formula & symmetry & method & result \\
\hline
h-scandium(III) nitride & P6_3/mmc, No. 194 & DFT-PBE & cell volume 54.08 Å³; number of formula units Z 2; volume per atom 13.52 Å³ \\
CaCuBi & P6_3mc, No. 186 & r2SCAN+rVV10 & unit cell volume (6 atoms) 144.1 Å³; volume per atom 24.01 Å³ \\
zinc-blende AlAs & F-43m & DFT-r2SCAN & cell volume V 183.1 Å³; number of atoms in the cell 8; volume per atom 22.88 Å³ \\
HfTiO4 & P-4m2 & PW91 & volume of the conventional unit cell (6 atoms) 64.42 Å³ \\
Sr2GaPaO6 & P2_1/c, No. 14 & DFT-r2SCAN & conventional cell volume 275.2 Å³; number of atoms in the cell 20; volume per atom 13.76 Å³ \\
MnFe4Ga & P-3m1 & DFT-r2SCAN & unit cell volume 73.50 Å³; number of formula units Z 1; volume per atom 12.25 Å³ \\
TiMoSe4 & P-6m2 & r2SCAN+rVV10 & unit cell volume (Z = 1) 128.5 Å³; volume per atom 21.42 Å³ \\
Pt2CoAl3 & P4/mmm & DFT-PBEsol & volume of the conventional unit cell (6 atoms) 79.59 Å³ \\
Al2GaN2As & I4mm, No. 107 & rMS-RPBEl & unit cell volume (Z = 2) 153.3 Å³; volume per atom 12.77 Å³ \\
ScTi2N3 & P-3m1 & DFT-r2SCAN & unit cell volume 60.12 Å³; number of formula units Z 1 \\
Zr2MnIr2CuAl2 & P-4m2, No. 115 & DFT-PBEsol & unit cell volume (Z = 1) 119.7 Å³ \\
zinc blende silver monoiodide & - & MACE-MPA-0 (machine-learned potential) & unit-cell volume 292.4 Å³; number of formula units Z 4 \\
Na2SeO4 (disodium selenate) & Fddd, No. 70 & DFT-PBE & volume of the unit cell 830.0 Å³; number of atoms in the cell 56 \\
Li3Ni2F7 & Cmc2_1, No. 36 & r2SCAN+U & volume of the unit cell (48 atoms) 474.2 Å³ \\
Zr2TiC3 & Immm & PET-MAD-S 1.6 (machine-learned potential) & conventional cell volume 146.8 Å³; number of atoms in the cell 12 \\
AgCo2SbTe4 & I-42m, No. 121 & SevenNet-l3i5 (machine-learned potential) & cell volume 459.7 Å³; number of formula units Z 2 \\